First-principles data

formula & symmetry & functional & result \\
\hline
Na$_{2}$LiLaCl$_{6}$ & R3, #146 & r²SCAN+rVV10 & hole effective mass m$_{h}$* in the (001) plane 11 m0; hole effective mass along the c axis 6.1 m0 \\
RbMnO$_{2}$ & P$\bar{1}$, #2 & hybrid DFT (HSE06) & theoretical minimum direct energy gap 3.80 eV \\